r2SCAN meta-GGA predicts that Y5ZrAs6 [C2/m] has an E_hull of 7 meV atom⁻¹, a cohesive energy (E_coh) of 5.35 eV atom⁻¹, a D(E_F) of 0.18 per eV per atom, a band-structure Sommerfeld coefficient γ_band of 5.0 mJ/(mol K²) and a mass per unit volume of 5.74 g/cm^3.
r2SCAN meta-GGA gives Ag3In2Sn2 [C2/m] an E_hull of 107 meV atom⁻¹, a cohesive energy (E_coh) of 2.78 eV atom⁻¹, a D(E_F) of 0.32 per eV per atom, a band-structure Sommerfeld coefficient γ_band of 5.32 mJ/(mol K²), a mass per unit volume of 8.08 g/cm^3 and a formation energy with SOC of 0.066 eV atom⁻¹.